Formula  Symmetry  Method  Remark  Result
BaSr3Cu2O6  C2  MACE-MPA-0 (machine-learned potential)  -  volume of the unit cell 375.0 Å³; number of formula units Z 2; volume per atom 15.63 Å³
GeSbSe  C2/m  r²SCAN+rVV10  -  volume of the unit cell (Z = 4) 339.8 Å³; volume per atom 28.32 Å³
CaMg3O4  Cmmm  r2SCAN meta-GGA  -  volume of the unit cell (Z = 2) 167.4 Å³
CoC2N2S2  C2/m  rev-vdW-DF2  -  volume of the unit cell (Z = 2) 206.4 Å³
V3Ni2  Fmmm  DFT (PBEsol)  -  volume of the unit cell 234.8 Å³; number of formula units Z 4
Zr2Ti3VN8  Cm  GFN1-xTB (tight binding)  doubtful: it relaxed to a cell whose proportions differ from the given one's by over 8%  volume of the unit cell 250.2 Å³; number of atoms in the cell 28
rock-salt lutetium mononitride  -  optB86b-vdW  -  volume of the unit cell (Z = 4) 106.0 Å³; volume per atom 13.25 Å³
InBi2  P-3m1  DFT-LDA  -  volume of the unit cell (Z = 1) 90.66 Å³
CsNa2CuO2  I4/mmm  SevenNet-l3i5 (machine-learned potential)  -  volume of the unit cell 223.5 Å³; number of formula units Z 2
Ni3SnN  Pm-3m  HSE06 hybrid DFT  -  volume of the unit cell (Z = 1) 57.26 Å³
TiO2  P3121  DFT-LDA  -  volume of the unit cell 148.1 Å³; number of formula units Z 3; volume per atom 16.46 Å³
Mn2CoPd  P4/mmm  DFT (PBEsol)  -  volume of the unit cell (Z = 1) 51.31 Å³